We ran r2SCAN+rVV10 on hexagonal La2O2S (P-3m1, No. 164) and found that its total spin moment is 0.00 μB/formula unit. We ran r²SCAN on ZrMoNi2Ge4 (P4mm, No. 99) (remark: another spin order may be lower) and found that its total spin moment is 0.94 μB/formula unit. We ran GGA-PBEsol on SrMnS3 (P63mc, No. 186) (remark: another spin order may be lower) and found that its total spin moment is 2.91 μB/formula unit. We ran r²SCAN on CrSiP (C2/m) and found that its total spin moment is 0.00 μB/formula unit. We ran r²SCAN on K5PoO6 (C2/m, No. 12) and found that its total spin moment is 1.00 μB/formula unit. We ran rMS-RPBEl on Rh3NiGa2 (P-3m1, No. 164) and found that its total spin moment is 1.76 μB/formula unit. We ran r²SCAN on NbAs (P4/nmm, No. 129) and found that its total spin moment is 0.00 μB/formula unit. We ran GGA-PBEsol on AgTmSe2 (R-3m, No. 166) (remark: another spin order may be lower) and found that its total spin moment is 1.75 μB/formula unit. When BiCuTe2 (Pnma, No. 62) is calculated with HSE06+D3, the total spin moment is 0.00 μB/formula unit. We ran r2SCAN+rVV10 on C8H12MnN2O4S (Pmc21, No. 26) and found that its total spin moment is 0.00 μB/formula unit. When LaTa3O9 (Pnma, No. 62) is calculated with r²SCAN, the total spin moment is 0.00 μB/formula unit. When AlSiAsO5 (P-1, No. 2) is calculated with r²SCAN, the total spin moment is 0.00 μB/formula unit.